First-principles data

* PtSe2/ZrNBr vdW heterojunction: r²SCAN+rVV10 binding energy between the layers 13.4 meV Å⁻², interlayer separation 3.51 Å, interfacial dipole step ΔV 0.105 eV
* ZrCuSiAs-type LaMnAsO: r2SCAN energy separation to the next valence band of the same spin 0.00 eV
* Fr2BiP2 (space group Fmmm, no. 69): PET-MAD-S 1.6 (machine-learned potential) enthalpy of formation -0.41 eV atom⁻¹
* cubic Ti3InN(100) grown on tetragonal InGaSb2(001) [zincblende (100)]: r²SCAN+rVV10 shortest interatomic distance across the interface 2.60 Å, interface dipole barrier -0.74 eV